Computed values

We ran DFT (PBEsol) on Sc3Ti3Ru2Al4 (I4/mmm) (+6.75% shear, axes [100] and [001]) and found that its minimum optical phonon frequency ω_min at the Γ point (imaginary modes negative) is 119.1 cm-1.

When YZrSi (P4/nmm) is calculated with r2SCAN meta-GGA, the unscreened free-carrier plasma energy ħω_p is 2.92 eV, the minimum Drude plasma frequency over polarization directions is 1.80 eV, the energy of the lowest plasmon mode is 15.17 eV, the absorptance averaged over the solar spectrum in the opaque limit is 50 %, the visible transmittance T_vis at a film thickness of 10 nm is 24 % and the width of the photon-energy range with hyperbolic dispersion is 0.00 eV.

We ran r2SCAN+rVV10 on Nb4Te17I4 (C2/c) and found that its first-neighbor distance r(Nb–Te) is 2.75 Å, its Te–Te nearest-neighbor distance is 2.75 Å and its first-neighbor distance r(Te–I) is 3.15 Å.

When CrPt2Si3 (Pmc21) is calculated with r2SCAN meta-GGA, the total DOS at the Fermi energy calculated with SOC is 0.12 per eV per atom and the SOC-corrected cohesive energy is 5.12 eV/atom.

When α-Sn is calculated with r2SCAN meta-GGA, the mean linear thermal expansivity at 1000 K is 6.8 ppm/°C and the mean linear thermal expansivity at 1300 K is 6.9 ppm/°C.

We ran r2SCAN+rVV10 shifted to the HSE06 gap on PtS2 (P63mc) and found that its real part of the refractive index at 589 nm with the electric field perpendicular to c is 4.67 and its refractive index nc at 589 nm is 4.02.

When MgAl8V3O16 (P1) is calculated with r2SCAN+U, the E_form is -3.08 eV/atom.

When C6H14ClNO3Zn (P-1) is calculated with HSE06 hybrid DFT, the calculated minimum vertical gap between the valence and conduction bands is 6.55 eV and the calculated fundamental gap including spin–orbit effects is 6.54 eV.

When PdAuSi (F-43m) is calculated with r2SCAN meta-GGA, the N(EF) is 0.42 per eV per atom.

When NaCa4(BO3)3 (Ama2) is calculated with r2SCAN meta-GGA, the mean Bader atomic volume of sodium is 9.2 Å³, the mean Bader atomic volume of calcium is 11.2 Å³, the mean Bader atomic volume of boron is 1.6 Å³ and the mean Bader atomic volume of oxygen is 14.9 Å³.

When Nb2CrMn (Fm-3m) is calculated with r2SCAN meta-GGA, the E_form is 0.09 eV/atom.

When YScPd2 (Fm-3m) is calculated with DFT (PBEsol), the minimum optical phonon frequency ω_min at the Γ point (imaginary modes negative) is 70.03 cm-1 and the electron mean free path at room temperature is 6.482 nm.

When BaCa3S4 (P63/mmc) is calculated with r2SCAN meta-GGA, the r2SCAN Eg w/o SOC is 2.50 eV.

When AgGa3 (Pm-3m) is calculated with r2SCAN meta-GGA, the D_calc is 7.45 g/cc, the energy above the convex hull of competing phases is 147 meV per atom, the cohesive energy of the solid is 2.70 eV/atom and the DOS(EF) is 0.41 per eV per atom.

We ran r2SCAN with HSE06 band edges on N on Sb's site in TmPtSb (F-43m) (in the growth that favours it most) (remark: further charges may be stable) and found that its formation energy (EF = Eg/2) is 4.48 eV.

When Vac_Sr⁰ in Ba3SrTi4O12 (I4mm) (Sr-rich conditions) is calculated with r2SCAN meta-GGA, the unrelaxed defect formation energy is 10.61 eV and the change in total magnetic moment is 1.9 μB.

We ran HSE06 hybrid DFT on Ba2YbIrO6 (Fm-3m) and found that its calculated minimum vertical gap between the valence and conduction bands is 1.21 eV.

When Ba7Sc6Al2O19 (P63/mmc) is calculated with r2SCAN meta-GGA, the hole effective mass in the ab plane is 1.4 m0.

We ran DFT (PBEsol) on Ag4Pt (R-3m) and found that its minimum optical phonon frequency ω_min at the Γ point (imaginary modes negative) is 40.47 cm-1.

We ran HSE06 + spin-orbit coupling on hole-type charge carriers in KZn(BH4)Cl2 (P21/m) and found that its thermopower S with 1e+18 carriers/cm³ at 900 K is 776 μV K⁻¹, its thermopower S with 1e+19 carriers/cm³ at 900 K is 577 μV K⁻¹, its thermopower S with 1e+20 carriers/cm³ at 900 K is 378 μV K⁻¹ and its thermopower S with 1e+21 carriers/cm³ at 900 K is 177 μV K⁻¹.

When TiTaMnFe (F-43m) is calculated with r2SCAN meta-GGA, the calculated fundamental gap including spin–orbit effects is 0.00 eV.

When Ca3Cu4Ga2 (C2/m) is calculated with r2SCAN meta-GGA, the ρλ along the worst axis is 40.1 ×10⁻¹⁶ Ω m².

When Sr3Rh7Ga2 (R-3m) is calculated with r2SCAN meta-GGA, the unscreened free-carrier plasma energy ħω_p is 2.62 eV, the minimum Drude plasma frequency over polarization directions is 2.04 eV, the energy of the lowest plasmon mode is 21.45 eV, the quasi-static Q_LSPR (−ε1/ε2) at 633 nm is 0.56, the absorptance averaged over the solar spectrum in the opaque limit is 35 % and the visible transmittance T_vis at a film thickness of 10 nm is 23 %.

When NpO2 (Fm-3m) is calculated with HSE06 hybrid DFT, the calculated minimum vertical gap between the valence and conduction bands is 3.00 eV.

We ran r2SCAN with the gap of HSE06, with independent particles on La2ZnFeO6 (C2/m) and found that its k_film(193 nm) is 0.53 and its Re(ñ) of the film at 193 nm is 2.21.

When La3Y13O24 (C2) is calculated with r2SCAN meta-GGA, the powder SHG coefficient is 0.49 pm/V, the largest nonlinear optical coefficient d with fundamental and second harmonic polarised in the same direction is 0.79 pm/V and the Miller's rule coefficient Δ is 0.022 pm/V.

We ran r2SCAN meta-GGA on RaFe2S3 (Amm2) and found that its mean Bader atomic volume of radium is 31.4 Å³, its mean Bader atomic volume of iron is 11.7 Å³ and its mean Bader atomic volume of sulfur is 28.3 Å³.

We ran DD-RSH-CAM on H_i in Bi10Mo3O24 (C2) and found that its (+/0) level relative to the valence band maximum is 3.27 eV, its (+/0) level's depth below the conduction band minimum is 1.31 eV, its (0/−) level relative to the valence band maximum is 4.18 eV and its (0/−) level's depth below the conduction band minimum is 0.40 eV.

We ran PET-OMat-S (machine-learned potential) on TaMn4Pt (F-43m) and found that its minimum optical phonon frequency ω_min at the Γ point (imaginary modes negative) is 107.2 cm-1.

When PdCrSe3 (P3) is calculated with r2SCAN+rVV10 (remark: the magnetic order is undecided), the site magnetic moment (max.) is 2.98 μB, the μ0M is 0.35 T, the unsigned degree of spin polarisation at EF is 81 % and the energy of the lowest non-ferromagnetic order relative to the ferromagnetic state is 1.7 meV per magnetic atom.

We ran r2SCAN meta-GGA on Sr3In11 (Immm) and found that its superconducting Tc (mu* = 0.10) is 1.5 K and its superconducting Tc (mu* = 0.16) is 0.60 K.

We ran r2SCAN with HSE06 band edges on N_O in SrAgAsO4 (Cmcm) (frac. coords [0, 0.25, 0.56], Wyckoff symbol 8f) and found that its ZPL for capture of a valence-band hole (initial charge state -1) is 1.60 eV.